Simulation summary

| Formula | Symmetry | Case | Functional | Result |
|---|---|---|---|---|
| orthorhombic BiTaO4 | - | electrons in the conduction band | r²SCAN + SOC | thermoelectric power (TEP) at room temperature with doping of 1e+18 per cubic centimetre -582 μV/K; thermoelectric power (TEP) at room temperature with doping of 1e+19 per cubic centimetre -384 μV/K; thermoelectric power (TEP) at room temperature with doping of 1e+20 per cubic centimetre -196 μV/K; thermoelectric power (TEP) at room temperature with doping of 1e+21 per cubic centimetre -71 μV/K |
| ordered Rb0.5K0.5GeH3 | Pm | - | r²SCAN | theoretical VBM–CBM gap 2.69 eV |
| Ca2 O4 Zr1 | P4_122 | - | HSE06 | theoretical VBM–CBM gap 5.81 eV |
| ordered Hf0.8Ti0.2C | R-3m | at the lattice parameters of Ta4TiC5 | r²SCAN | average nearest-neighbor distance 2.212 Å; Hf-site bond length averaged over the 6 nearest neighbours 2.235 Å |
| As2 Li4 O7 | P-1 | - | r²SCAN | optical permittivity ε_opt 2.62; ε_0 − ε_∞ 2.87; n 1.62; birefringence magnitude 0.061; reflectivity below the band gap 0.056; electronic polarizability 12.6 Å³ per formula unit |
| P4 Pt1 Si2 | P2_1/c | - | r²SCAN+rVV10 | mean atomic volume 17.3 Å3/atom |
| Ag1 O2 Pd1 | Pmmm | - | r²SCAN | imaginary part of the dielectric constant due to interband transitions at 0.5 eV 0.03; imaginary part of the dielectric constant due to interband transitions at 0.75 eV 2.1; imaginary part of the dielectric constant due to interband transitions at 1 eV 6.6; imaginary part of the dielectric constant due to interband transitions at 1.25 eV 8.1; imaginary part of the dielectric constant due to interband transitions at 1.5 eV 7.6; imaginary part of the dielectric constant due to interband transitions at 2 eV 5.0 |
| BaZnOS | Pca21 | (100) surface, 12.5 Å film | r²SCAN | E_vac − E_CBM 1.97 eV |